compound  space group  case  theory  result
c-BN  -  +1% uniaxial strain along [001]  r2SCAN  total energy per atom referenced to zero strain 1.395 meV per atom; stress along the uniaxial loading direction (positive for tension) 7.623 GPa
Y5Rh3  P-1, #2  -  r2SCAN  n(Y 4d) per atom summed over filled states 1.9; occupied Y 4d band center relative to the Fermi level -2.05 eV; n(Rh 4d) per atom summed over filled states 8.5; occupied Rh 4d band center relative to the Fermi level -2.60 eV
Ti2VGe2  P4/mbm  -  r2SCAN  stiffness coefficient c11 256 GPa; stiffness coefficient c12 95.3 GPa; stiffness coefficient c13 84.5 GPa; stiffness coefficient c33 214 GPa; stiffness coefficient c44 119 GPa; stiffness coefficient c66 99.8 GPa
MgHg3S4  P-43m, #215  holes  HSE06 + spin-orbit coupling  peak thermoelectric power factor per relaxation time at 300 K 18 ×10¹⁰ W/(m K² s); peak thermoelectric power factor per relaxation time at 600 K 49 ×10¹⁰ W/(m K² s); peak thermoelectric power factor per relaxation time at 900 K 80 ×10¹⁰ W/(m K² s)
MgSnTeO6  P-31c, #163  at 600 K  r2SCAN  lattice contribution to the thermal conductivity parallel to a 5.2 W m-1 K-1; lattice contribution to the b-axis thermal conductivity 5.2 W m-1 K-1; lattice thermal conductivity κ_l in the c direction 2.3 W m-1 K-1
C12H8AgF3N2O4S  P-1  -  r2SCAN+rVV10  energy above the ground-state hull 317 meV per atom; cohesive energy E_c 4.98 eV/atom; ρ_calc 2.17 g/cm^3
RuCu3Al4  Cmmm, #65  -  MACE-MPA-0 (machine-learned potential)  lowest q = 0 optical phonon frequency ν_opt (minus sign if imaginary) 100.5 1/cm
BaSrPd10  Pmmm  -  r2SCAN  ρλ along the worst axis 15.2 ×10⁻¹⁶ Ω m²